Calculated properties

According to r²SCAN, Au₂Ga(s) has a relative formation volume of -4.95 %, an enthalpy of formation from the elements of -39.51 kJ/mol, a reaction energy for formation from competing phases of 2.64 kJ/mol, a Young modulus of 87.000 GPa, a K of 122.3 GPa and a rigidity modulus of 31.5 GPa.
At the r²SCAN level, doubly substituted Pd₃Sn (Pd → Au at 7 of 15 Pd sites, Sn → Sb at 1 of 5 Sn sites) (remark: it fails the test of stability) shows a relative formation volume of -8.55 %, an enthalpy of formation from the elements of -0.2706 eV/atom and a reaction energy for formation from competing phases of 0.0907 eV/atom.
At the r²SCAN level, Co3Sn2 shows a relative formation volume of -12.06 %, an enthalpy of formation from the elements of 13.95 kJ/mol, a reaction energy for formation from competing phases of 18.60 kJ/mol, a Young modulus of 131.800 GPa, a K of 123.8 GPa and a rigidity modulus of 49.8 GPa.
According to r²SCAN, Cu₂Sb with 4/8 substitution of Sb atoms by Sn has a relative formation volume of -9.01 %, an enthalpy of formation from the elements of 0.0129 eV/atom and a reaction energy for formation from competing phases of 0.030 eV/atom.
At the r²SCAN level, Ni₃In₇ with 7/14 substitution of In atoms by Zn (remark: it fails the test of stability) shows a relative formation volume of -4.20 %, an enthalpy of formation from the elements of -0.0682 eV/atom and a reaction energy for formation from competing phases of 0.13 eV/atom.
At the r²SCAN level, doubly substituted PtIn₂ (Pt → Ag at 1 of 7 Pt sites, In → Bi at 3 of 14 In sites) (remark: it fails the test of stability) shows a relative formation volume of -4.13 %, an enthalpy of formation from the elements of -0.4417 eV/atom and a reaction energy for formation from competing phases of 0.0558 eV/atom.
At the r²SCAN level, Ni₂Ga(s) shows a relative formation volume of -14.6 %, an enthalpy of formation from the elements of -87.3 kJ/mol and a reaction energy for formation from competing phases of 8.7 kJ/mol.
According to r²SCAN, Ag3Sn with Au on 4 of 18 Ag sites and Pb on 1 of 6 Sn sites has a relative formation volume of -4.78 %, an enthalpy of formation from the elements of -0.0295 eV/atom and a reaction energy for formation from competing phases of 0.040 eV/atom.
At the r²SCAN level, Ni₃Sn₄ with 3/9 substitution of Ni atoms by Ag shows a relative formation volume of -7.80 %, an enthalpy of formation from the elements of -0.135 eV/atom and a reaction energy for formation from competing phases of 0.031 eV/atom.
According to r²SCAN, doubly substituted AgIn (Ag → Ni at 4 of 10 Ag sites, In → Zn at 4 of 10 In sites) (remark: it fails the test of stability) has a relative formation volume of -8.56 %, an enthalpy of formation from the elements of -0.0494 eV/atom and a reaction energy for formation from competing phases of 0.096 eV/atom.
According to r²SCAN, Cu₁₁Sb₃ with 3/6 substitution of Sb atoms by Pb has a relative formation volume of -7.74 %, an enthalpy of formation from the elements of 0.135 eV/atom and a reaction energy for formation from competing phases of 0.13 eV/atom.
At the r²SCAN level, Cu₃Sb(s) shows a relative formation volume of -11.28 %, an enthalpy of formation from the elements of 38.76 kJ/mol, a reaction energy for formation from competing phases of 38.76 kJ/mol, a Young modulus of 71.900 GPa, a K of 97.7 GPa and a rigidity modulus of 26.1 GPa.
At the r²SCAN level, doubly substituted Pd₂₀Sb₇ (Pd → Cu at 8 of 20 Pd sites, Sb → In at 1 of 7 Sb sites) (remark: it fails the test of stability) shows a relative formation volume of -12.30 %, an enthalpy of formation from the elements of -0.2823 eV/atom and a reaction energy for formation from competing phases of 0.0489 eV/atom.
According to r²SCAN, Fe4Al13 with Pt on 1 of 8 Fe sites has a relative formation volume of -5.77 %, an enthalpy of formation from the elements of -0.253 eV/atom and a reaction energy for formation from competing phases of 0.0013 eV/atom.
According to r²SCAN, doubly substituted Ag₉In₄ (Ag → Ni at 18 of 36 Ag sites, In → Al at 5 of 16 In sites) (remark: it fails the test of stability) has a relative formation volume of -7.94 %, an enthalpy of formation from the elements of -0.129 eV/atom and a reaction energy for formation from competing phases of 0.10 eV/atom.
At the r²SCAN level, NiSn with Pt on 3 of 10 Ni sites and Zn on 3 of 10 Sn sites (remark: it fails the test of stability) shows a relative formation volume of -5.05 %, an enthalpy of formation from the elements of -0.2834 eV/atom and a reaction energy for formation from competing phases of 0.1027 eV/atom.
At the r²SCAN level, Cu₅Zn₈ with 2/16 substitution of Zn atoms by Ga shows a relative formation volume of -5.25 %, an enthalpy of formation from the elements of -0.108 eV/atom and a reaction energy for formation from competing phases of 0.011 eV/atom.
According to r²SCAN, Pd3Ga7 with Co on 2 of 6 Pd sites has a relative formation volume of -7.83 %, an enthalpy of formation from the elements of -0.3167 eV/atom and a reaction energy for formation from competing phases of 0.0380 eV/atom.
At the r²SCAN level, AgZn with 5/10 substitution of Zn atoms by Al shows a relative formation volume of -3.03 %, an enthalpy of formation from the elements of -0.0155 eV/atom and a reaction energy for formation from competing phases of 0.011 eV/atom.
At the r²SCAN level, Cu₉Ga₄ with 4/36 substitution of Cu atoms by Pt shows a relative formation volume of -9.40 %, an enthalpy of formation from the elements of -0.197 eV/atom and a reaction energy for formation from competing phases of 0.0076 eV/atom.
At the r²SCAN level, Cu5Sn4 with Ag on 7 of 15 Cu sites shows a relative formation volume of -1.99 %, an enthalpy of formation from the elements of 0.0131 eV/atom and a reaction energy for formation from competing phases of 0.049 eV/atom.
According to r²SCAN, Cu₃Sn with 5/10 substitution of Sn atoms by Bi (remark: it fails the test of stability) has a relative formation volume of -9.45 %, an enthalpy of formation from the elements of 0.0999 eV/atom and a reaction energy for formation from competing phases of 0.1129 eV/atom.
At the r²SCAN level, doubly substituted CuBi (Cu → Zn at 2 of 12 Cu sites, Bi → Sb at 2 of 12 Bi sites) shows a relative formation volume of -5.62 %, an enthalpy of formation from the elements of 0.0687 eV/atom and a reaction energy for formation from competing phases of 0.087 eV/atom.
At the r²SCAN level, Ni₃Sn(s) shows a relative formation volume of -15.2 %, an enthalpy of formation from the elements of -61.2 kJ/mol, a reaction energy for formation from competing phases of 2.92 kJ/mol, a Young modulus of 198 GPa, a K of 187 GPa and a rigidity modulus of 75 GPa.
According to r²SCAN, Cu₁₀Sn₃ with 6/20 substitution of Cu atoms by Fe (remark: it fails the test of stability) has a relative formation volume of -8.20 %, an enthalpy of formation from the elements of 0.0662 eV/atom and a reaction energy for formation from competing phases of 0.090 eV/atom.
At the r²SCAN level, Au10In3 with Bi on 1 of 6 In sites shows a relative formation volume of -5.95 %, an enthalpy of formation from the elements of -0.0966 eV/atom and a reaction energy for formation from competing phases of 0.013 eV/atom.
At the r²SCAN level, FeSn₂ with 3/8 substitution of Fe atoms by Ag shows a relative formation volume of -7.85 %, an enthalpy of formation from the elements of 0.0690 eV/atom and a reaction energy for formation from competing phases of 0.072 eV/atom.
At the r²SCAN level, Au3In2 with Pd on 3 of 12 Au sites and Sb on 2 of 8 In sites shows a relative formation volume of -2.04 %, an enthalpy of formation from the elements of -0.262 eV/atom and a reaction energy for formation from competing phases of 0.021 eV/atom.
At the r²SCAN level, AuSn₂ with 2/8 substitution of Au atoms by Fe (remark: it fails the test of stability) shows a relative formation volume of 1.04 %, an enthalpy of formation from the elements of -0.0692 eV/atom and a reaction energy for formation from competing phases of 0.0593 eV/atom.
According to r²SCAN, Ni₃Al with 2/5 substitution of Al atoms by Bi (remark: it fails the test of stability) has a relative formation volume of -14.0 %, an enthalpy of formation from the elements of -0.153 eV/atom and a reaction energy for formation from competing phases of 0.102 eV/atom.
At the r²SCAN level, Pd₅Al with 2/20 substitution of Pd atoms by Fe shows a relative formation volume of -2.21 % and an enthalpy of formation from the elements of -0.457 eV/atom.
According to r²SCAN, Ni₃Sn₂ with 5/12 substitution of Ni atoms by Ag (remark: it fails the test of stability) has a relative formation volume of -9.31 %, an enthalpy of formation from the elements of -0.1005 eV/atom and a reaction energy for formation from competing phases of 0.094 eV/atom.